Calculated properties

* GeVTe4 (Cmc21, no. 36): r2SCAN+rVV10 ratio of bulk to shear moduli (K/G) 1.41, speed of sound (longitudinal) 2.96 km/s, transverse sound velocity 1.79 km/s, average sound velocity 1.98 km/s, Debye characteristic temperature 194 K, minimum phonon thermal conductivity 0.40 W/m-K
* La3CBr5 (P-1, no. 2): r2SCAN+rVV10 calculated direct band gap 0.46 eV